{"formula": "Cd₂SnZn₂Te₅", "sg": "P1", "case": "Cm-ordered, unlike-pair fraction 37%", "xc": "WC", "remark": "doubtful: it includes the strain energy of another functional's geometry", "relative energy E_rel (reference: Imm2 ordering) [meV atom⁻¹]": -10.15}
{"formula": "Li₃Y₃Pd₂PtSi₃", "sg": "Cc", "xc": "HSE06", "remark": "doubtful: it includes the strain energy of another functional's geometry", "relative energy E_rel (reference: Imm2 ordering) [meV atom⁻¹]": 0.041}